formula & symmetry & functional & result \\
\hline
RbNa$_{2}$NiO$_{2}$ & I4/mmm, no. 139 & DFT-r2SCAN & unit-cell volume (12 atoms) 202.0 Å³ \\
gamma-MgAgSb & - & DFT-r2SCAN & unit cell volume (12 atoms) 275.6 Å³ \\
CuSc3O5 & Pbam & r2SCAN+U & unit cell volume 430.9 Å³; number of atoms in the cell 36 \\
YScGe & P4/nmm, no. 129 & DFT-PBEsol & volume of the conventional unit cell 134.7 Å³; number of atoms in the cell 6 \\
Ti$_{2}$InN MAX phase & - & DFT-PBEsol & conventional cell volume 112.2 Å³; number of atoms in the cell 8; volume per atom 14.03 Å³ \\
PbMnO$_{4}$ & Pbcn, no. 60 & r2SCAN+U & unit-cell volume (24 atoms) 275.5 Å³ \\
CuGaCd & Pmmm, no. 47 & DFT-PBEsol & volume of the unit cell (Z = 1) 53.15 Å³ \\
TiMoF$_{8}$ & Cmmm, no. 65 & r2SCAN+U+rVV10 & unit cell volume (Z = 2) 242.4 Å³ \\